NaDySe2 (R-3m, rhombohedral), at 300 K / r²SCAN+rVV10 / third- to second-order force ratio F3/F2 in percent at classical thermal displacements: 21 / percentage contribution of four-phonon processes to the scattering of heat-carrying phonons: 12 / coherence contribution to lattice thermal conductivity in percent: 3
Cs2Ni3Se4 (Fmmm), at 300 K / r²SCAN+rVV10 / third- to second-order force ratio F3/F2 in percent at classical thermal displacements: 21 / percentage contribution of four-phonon processes to the scattering of heat-carrying phonons: 11 / coherence contribution to lattice thermal conductivity in percent: 3
corundum-type indium sulfide, at 600 K / DFT (r2SCAN) / third- to second-order force ratio F3/F2 in percent at classical thermal displacements: 26 / percentage contribution of four-phonon processes to the scattering of heat-carrying phonons: 14 / coherence contribution to lattice thermal conductivity in percent: 15
LuCuS2 (P3m1, trigonal), at 600 K / DFT (r2SCAN) / third- to second-order force ratio F3/F2 in percent at classical thermal displacements: 30 / percentage contribution of four-phonon processes to the scattering of heat-carrying phonons: 24 / coherence contribution to lattice thermal conductivity in percent: 6
NiGe(BO3)2 (R-3, rhombohedral), at 300 K / r²SCAN+U / third- to second-order force ratio F3/F2 in percent at classical thermal displacements: 12 / percentage contribution of four-phonon processes to the scattering of heat-carrying phonons: 3 / coherence contribution to lattice thermal conductivity in percent: 1
Y4Zr3O12 (P-1, triclinic), at 300 K / DFT (r2SCAN) / third- to second-order force ratio F3/F2 in percent at classical thermal displacements: 13 / percentage contribution of four-phonon processes to the scattering of heat-carrying phonons: 3 / coherence contribution to lattice thermal conductivity in percent: 9
CaBi2O4 (C2/m), at 300 K / r²SCAN+rVV10 / third- to second-order force ratio F3/F2 in percent at classical thermal displacements: 17 / percentage contribution of four-phonon processes to the scattering of heat-carrying phonons: 9 / coherence contribution to lattice thermal conductivity in percent: 7
CaMg2Ti2O7 (Cmc2_1, orthorhombic), at 600 K / DFT (r2SCAN) / third- to second-order force ratio F3/F2 in percent at classical thermal displacements: 20 / percentage contribution of four-phonon processes to the scattering of heat-carrying phonons: 16 / coherence contribution to lattice thermal conductivity in percent: 53
Sr2Hf3S8 (C2/m, monoclinic), at 600 K / r²SCAN+rVV10 / third- to second-order force ratio F3/F2 in percent at classical thermal displacements: 26 / percentage contribution of four-phonon processes to the scattering of heat-carrying phonons: 11 / coherence contribution to lattice thermal conductivity in percent: 13
CoTeO4 (P2_1/c, monoclinic), at 300 K / r²SCAN+U / third- to second-order force ratio F3/F2 in percent at classical thermal displacements: 13 / percentage contribution of four-phonon processes to the scattering of heat-carrying phonons: 4 / coherence contribution to lattice thermal conductivity in percent: 1
Cs2Rb2ZnBi2 (R-3m, rhombohedral), at 300 K / r²SCAN+rVV10 / third- to second-order force ratio F3/F2 in percent at classical thermal displacements: 29 / percentage contribution of four-phonon processes to the scattering of heat-carrying phonons: 18 / coherence contribution to lattice thermal conductivity in percent: 12
Th3Bi4 (I-43d, cubic), at 600 K / r²SCAN+rVV10 / third- to second-order force ratio F3/F2 in percent at classical thermal displacements: 22 / percentage contribution of four-phonon processes to the scattering of heat-carrying phonons: 10 / coherence contribution to lattice thermal conductivity in percent: 18
Cd5TeS4 (I-4m2, tetragonal), at 300 K / r²SCAN+rVV10 / third- to second-order force ratio F3/F2 in percent at classical thermal displacements: 24 / percentage contribution of four-phonon processes to the scattering of heat-carrying phonons: 28 / coherence contribution to lattice thermal conductivity in percent: 3
ilmenite-type zinc metasilicate (R-3, rhombohedral), at 600 K / DFT (r2SCAN) / third- to second-order force ratio F3/F2 in percent at classical thermal displacements: 15 / percentage contribution of four-phonon processes to the scattering of heat-carrying phonons: 14 / coherence contribution to lattice thermal conductivity in percent: 14
Y3VO6 (R-3), at 300 K / r²SCAN+U / third- to second-order force ratio F3/F2 in percent at classical thermal displacements: 14 / percentage contribution of four-phonon processes to the scattering of heat-carrying phonons: 3 / coherence contribution to lattice thermal conductivity in percent: 14
Nd2Cu(SO4)2(TeO3)2 (P-1, triclinic), at 300 K / DFT (r2SCAN) / third- to second-order force ratio F3/F2 in percent at classical thermal displacements: 14